- InB2N2P in No. 156: DFT (r2SCAN) unit cell volume (Z = 1) 66.72 Å³
- V4CaCs2O12 in No. 123: PBE+U unit cell volume (19 atoms) 352.4 Å³
- Cr2CoCuTe6 in No. 115: r2SCAN+rVV10 unit cell volume (Z = 8) 1958 Å³, volume per atom 24.48 Å³
- AsTe in No. 225: PET-OMAD-S (machine-learned potential) unit cell volume (Z = 4) 199.5 Å³
- PdSr2 in No. 139: hybrid DFT (HSE06) unit cell volume (6 atoms) 214.2 Å³
- rhombohedral YOF in R-3m: PET-MAD-S 1.6 (machine-learned potential) unit cell volume (hexagonal axes, 18 atoms) 237.0 Å³
- Ge4Si3C in Pm: DFT (r2SCAN) unit cell volume (Z = 1) 149.3 Å³, volume per atom 18.66 Å³
- VZrTa10 in No. 12: DFT (r2SCAN) unit cell volume 432.4 Å³, number of atoms in the cell 24, volume per atom 18.01 Å³
- rock-salt scandium phosphide: DFT (r2SCAN) unit cell volume 150.9 Å³, number of atoms in the cell 8
- Na3MnCO3As in No. 4: DFT (r2SCAN) unit cell volume 286.4 Å³, number of atoms in the cell 18
- AuSr2O3 in No. 12: r2SCAN+rVV10 unit cell volume (Z = 20) 1904 Å³
- Co5Ca3O10 in No. 8: r2SCAN+U unit cell volume 387.0 Å³, number of atoms in the cell 36
- MgY2F8 in No. 12: DFT (r2SCAN) unit cell volume 284.0 Å³, number of atoms in the cell 22, volume per atom 12.91 Å³
- bismuth oxyselenide in No. 139: PBE+D3(BJ) unit cell volume 187.8 Å³, number of formula units Z 2
- CuRu in No. 166: PET-OMAD-S (machine-learned potential) unit cell volume (hexagonal axes) 75.69 Å³, number of atoms in the cell 6, volume per atom 12.62 Å³
- silicon-III: EDIP (force field) unit cell volume (16 atoms) 299.3 Å³
- copper selenate in No. 63: DFT (PBE) unit cell volume 305.7 Å³, number of atoms in the cell 24, volume per atom 12.74 Å³
- GaRe2Ta in No. 123: DFT (PBEsol) unit cell volume 60.23 Å³, number of atoms in the cell 4, volume per atom 15.06 Å³
- GaCo3 in No. 194: DFT (r2SCAN) unit cell volume 91.36 Å³, number of formula units Z 2
- Hg4Se3Te in No. 156: DFT-LDA unit cell volume 236.5 Å³, number of formula units Z 1
- ZrTi2S6 in P-31m: r2SCAN+rVV10 unit cell volume 184.5 Å³, number of atoms in the cell 9, volume per atom 20.50 Å³
- Hg2SnGeP4 in I-4: DFT (PBEsol) unit cell volume 377.5 Å³, number of formula units Z 2, volume per atom 23.59 Å³
- Au5CuSn6 in P-3m1: vdW-DF unit cell volume 302.8 Å³, number of formula units Z 1
- Hg5Se4Te in No. 166: HISS unit cell volume (hexagonal axes) 723.7 Å³, number of formula units Z 3, volume per atom 24.12 Å³